AlIrV6 (Pm-3)
functional: AM05
volume of the conventional unit cell: 106.0 Å³
number of atoms in the cell: 8
volume per atom: 13.25 Å³

Zn4Ni3 (R-3m)
functional: r2SCAN
volume of the conventional unit cell (hexagonal axes, 21 atoms): 266.9 Å³